compound, symmetry, theory, remark, result
Ta3O7F, Cmm2, HSE06+D3, -, cell volume V (22 atoms) 260.9 Å³
LaMg3N3, Pc, r2SCAN, -, volume of the conventional unit cell 977.2 Å³; number of formula units Z 10
Ca3Y2MoO9, P-3m1, r2SCAN, -, unit cell volume (Z = 1) 219.9 Å³
MnRu2Co3, C2/m, r2SCAN, doubtful, unit cell volume (Z = 2) 151.6 Å³; volume per atom 12.63 Å³
WFePd14, P4/mmm, r2SCAN, -, unit cell volume 236.6 Å³; number of formula units Z 1
Na3LaO3, P-31m, r2SCAN, -, cell volume V (Z = 4) 437.4 Å³
CuAsSe, Pbcn, r2SCAN, -, unit cell volume (72 atoms) 1540 Å³
cinnabar-type HgSe, P3221, r2SCAN+D3(BJ), -, unit cell volume (Z = 3) 158.3 Å³
orthorhombic Sc2Mo3O12, -, r2SCAN, -, cell volume 1235 Å³; number of formula units Z 4
WN, P63mc, MACE-MPA-0 (machine-learned potential), -, conventional cell volume (4 atoms) 48.09 Å³; volume per atom 12.02 Å³
ZrVB4, Immm, PBEsol, -, unit cell volume 107.5 Å³; number of atoms in the cell 12
La2Al3LuO9, P3m1, PBEsol, -, unit cell volume (15 atoms) 178.2 Å³
TeO2, Fdd2, TM, -, unit cell volume (24 atoms) 363.1 Å³; volume per atom 15.13 Å³
Rb4Cr3Cl10, P-1, r2SCAN+U+rVV10, -, unit cell volume (Z = 1) 460.2 Å³
RbK3O2, P-4m2, PET-OMAD-S (machine-learned potential), -, volume of the conventional unit cell 133.1 Å³; number of formula units Z 1; volume per atom 22.18 Å³
Mg6ZnIn2, P-62m, PET-OMat-S (machine-learned potential), -, cell volume (Z = 1) 197.0 Å³